First-principles data

When orthorhombic Sc4CSe2 (Cmmm) is calculated with r²SCAN, the Sc 3d partial density of states at the Fermi level per eV per Sc atom is 0.93, the C 2p partial density of states at the Fermi level per eV per C atom is 0.072 and the Se 4p partial density of states at the Fermi level per eV per Se atom is 0.056.

We ran r²SCAN on a dilute Cu solute in hexagonal WRu7 (P-6m2) (remark: it replaces Ru) and found that its solution enthalpy at the solid solubility limit is 0.69 eV and its misfit volume ΔV is -1.4 Å³ per solute atom.

When monoclinic Rb3DyTm2O6 (C2/m) is calculated with r2SCAN shifted to the HSE06 gap, the n(0) is 1.82, the optical dielectric constant is 3.33, the optical constant n at 589 nm is 1.85, the static electronic birefringence is 0.058, the Δn at 589 nm is 0.061 and the Abbe's number is 44.

We ran r²SCAN on tetragonal FePd6Te (P4/mmm) and found that its 400–700 nm absorption cross section per volume of a sphere in water in the small-particle limit is 14 μm²/μm³ and its 700–1350 nm absorption cross section per volume of a sphere in water in the small-particle limit is 3.6 μm²/μm³.